Computed values

AlPtW$_{6}$ (space group Pm$\bar{3}$)
functional: DFT-PBEsol
remark: doubtful
density of states within about 0.2 eV of the Fermi level: 0.379 states/eV per atom

Ti$_{8}$SrBa$_{7}$O$_{24}$ (space group I4mm), p-type carriers
functional: r2SCAN + spin-orbit coupling
Seebeck coefficient at 600 K (doping 1e+18 per cm³): 714 μV/K
Seebeck coefficient at 600 K (doping 1e+19 per cm³): 516 μV/K
Seebeck coefficient at 600 K (doping 1e+20 per cm³): 318 μV/K
Seebeck coefficient at 600 K (doping 1e+21 per cm³): 129 μV/K

tetragonal VNi$_{3}$(112)/rhombohedral NiS(10$\bar{1}$1) interface
functional: r2SCAN+rVV10
work of separation: 2.78 J/m²
shortest distance across: 2.07 Å
contact potential: -0.13 eV

L12 Ni$_{3}$Ge (space group Pm$\bar{3}$m)
functional: DFT-r2SCAN
mean linear thermal expansion at 300 K: 12.3 ppm/K
mean linear thermal expansion from 300 to 1000 K: 13.0 ppm/K
fully quasi harmonic thermal expansion at 300 K: 13.2 ppm/K
electrons part of thermal expansion: 0.1 ppm/K
mean Gruneisen parameter at 300 K: 2.19
thermal pressure at 300 K: 7.7 MPa/K

UCu$_{2}$Sr$_{2}$S$_{5}$ (space group C2/m), 300 K
functional: DFT-r2SCAN
median speed (heat carriers along the worst direction): 1.5 km/s
median lifetime (heat carriers along the worst direction): 16 ps

LaRhPd2Al4 (space group R-3m), neutral Pd-on-Rh antisite, 32-atom cell
functional: DFT-PBEsol
density of states within about 0.4 eV of the Fermi level: 0.493 states/eV per atom

MgS$_{2}$ (space group R$\bar{3}$m)
functional: DFT-HSE06
theoretical band gap: 2.10 eV

AuZr$_{5}$Sb$_{3}$ (space group P6$_{3}$/mcm)
functional: DFT-r2SCAN
reflectance (450 nm): 42 %
reflectance (550 nm): 48 %
reflectance (633 nm): 52 %
reflectance (650 nm): 53 %

D022 tantalum trialuminide, Pt replacing Al (site 2 of 2), sublattice concentration 1/27
functional: optB86b-vdW
remark: doubtful: it includes the strain energy of another functional's geometry
substitution energy: -0.92 eV

ZnMg$_{5}$ (space group P4/mmm), neutral interstitial O, Zn-rich environment, 54 atoms per supercell
functional: DFT-HSE06
remark: doubtful: it includes the strain energy of another functional's geometry
formation energy: -4.02 eV

NbS2BrCl (space group P-1)
functional: AMSET (on r2SCAN's bands)
mobility of electrons in the photodiode: 16.0 cm²/(V s)
mobility of holes in the photodiode: 6.7 cm²/(V s)

Ni$_{5}$Ba$_{6}$O$_{15}$ (space group R32), (10$\bar{1}$0)-plane biaxial strain: -1%
functional: DFT-r2SCAN
largest spin moment on one atom: 1.618 μB
energy relative to the unstrained cell: 2.182 meV/atom
mean in-plane stress, positive in tension: -2.297 GPa

Cu$_{2}$CeSi$_{2}$ (space group I4/mmm)
functional: DFT-PBEsol
elastic constant C33: 210 GPa
elastic constant C44: 96.5 GPa
elastic constant C66: 73.6 GPa

scheelite-type barium molybdate(VI), Pm replacing Ba
functional: r2SCAN with HSE06 band edges
remark: further charges may be stable; 4f levels left out
transition level above valence band (+1/0): 4.28 eV
transition level below conduction band (+1/0): 1.30 eV

CoScGe (space group Pnma)
functional: DFT-r2SCAN
rms displacement along one axis at 0 K (Sc): 0.044 Å
rms displacement along one axis at 0 K (Co): 0.041 Å
rms displacement along one axis at 0 K (Ge): 0.038 Å

Ir$_{2}$CaSb$_{2}$ (space group P4/nmm)
functional: DFT-r2SCAN
electrons per atom (filled shells, Ir 5d): 8.3
band centre from the Fermi level (filled shells, Ir 5d): -3.10 eV
electrons per atom (filled shells, Sb 5s): 1.6
band centre from the Fermi level (filled shells, Sb 5s): -10.62 eV
electrons per atom (filled shells, Sb 5p): 3.5
band centre from the Fermi level (filled shells, Sb 5p): -4.50 eV

Hf$_{2}$ON$_{2}$ (space group I4/mmm), vacancy on the N sublattice
functional: r2SCAN with HSE06 band edges
remark: further charges may be stable
emission width at 300 K (electron capture at charge +2): 0.44 eV

calcium silicon nitride (CaSiN$_{2}$) (space group Pbca), Tb replacing Ca, Wyckoff 8c, x = 0.15, y = 0.23, z = 0.19
functional: r2SCAN with HSE06 band edges
remark: further charges may be stable
emission width at 300 K (hole capture at charge 0): 0.53 eV

AlTi$_{6}$Ge (space group P$\bar{6}$m2)
functional: DFT-r2SCAN
mean Bader basin volume (Ti): 14.1 Å³
mean Bader basin volume (Al): 21.6 Å³
mean Bader basin volume (Ge): 23.8 Å³

NbO2 (space group I41/a)
functional: HSE06 + spin-orbit coupling
undoped Seebeck coefficient (a, 900 K): -751 μV/K
undoped Seebeck coefficient (c, 900 K): -204 μV/K

ZnFeY$_{2}$C (space group P4/mmm)
functional: DFT-r2SCAN
magnetic moment: 0.00 μB per atom

CaGeCl$_{4}$ (space group C2)
functional: r2SCAN+rVV10
hole mass (at 11° from c): 0.94 m_e
hole mass (along b): 1.7 m_e
hole mass (at 11° from the normal to the bc plane): 4.6 m_e

TlCu(CO$_{3}$)(OH) (space group P6$_{3}$/m)
functional: r2SCAN+rVV10 and HSE06
electronic permittivity: 3.47
ionic permittivity: 6.39
refractive index: 1.86
birefringence: 0.101
reflectance below the gap: 0.091
electronic polarisability: 11.0 Å³ per formula unit

ZnIrCoFe (space group F$\bar{4}$3m)
functional: r2SCAN + spin-orbit coupling
orbital moments (spins along a, Fe): 0.071 μB
orbital moments (spins along a, Co): 0.037 μB
orbital moments (spins along a, Ir): 0.021 μB
orbital moments (spins along a, Zn): 0.004 μB

Sr4LaO(BO3)3 (space group Cm)
functional: DFT-r2SCAN
largest shear thickness coupling k2: 4.8 %
largest clamped film e31f: 0.55 C/m²
largest harvesting figure: 3.2 GPa

Ti6In2C (space group Fm-3m)
functional: LAK
density of states within about 0.2 eV of the Fermi level: 0.632 states/eV per atom
spin polarisation near the Fermi level: -21.73 %
largest spin moment on one atom: 0.799 μB

Ir$_{12}$Mn$_{3}$V (space group P4/mmm), Mössbauer hyperfine parameters of 193Ir
functional: DFT-r2SCAN
mean isomer shift against Ir metal: 0.52 mm/s

AuYBa$_{2}$O$_{6}$ (space group Fm$\bar{3}$m)
functional: DFT-r2SCAN
shear modulus: 80.3 GPa
Young's modulus: 203 GPa
Poisson ratio: 0.26
density: 7.39 g/cm³
hydrostatic bulk modulus: 142 GPa
universal anisotropy index: 0.34

BiCuPd$_{4}$ (space group C2/m)
functional: DFT-r2SCAN
interband ε2 (3 eV): 9.9
interband ε2 (5 eV): 6.0

α-PbO2-type zinc(II) fluoride
functional: DFT-r2SCAN
nearest neighbours (Zn–F): 1.99 Å

Ga$_{4}$MnBeSe$_{8}$ (space group P$\bar{4}$)
functional: DFT-r2SCAN
mean spins with what they induce (Mn): 5 μB

TiLaB$_{4}$ (space group P6/mmm)
functional: DFT-r2SCAN
unscreened plasma energy of free electrons: 5.06 eV
least unscreened plasma energy over polarisations: 3.43 eV
lowest plasmon: 21.88 eV
sunlight absorbed by an opaque piece: 44 %
daylight through a 10 nm film: 23 %
width of hyperbolic range: 0.00 eV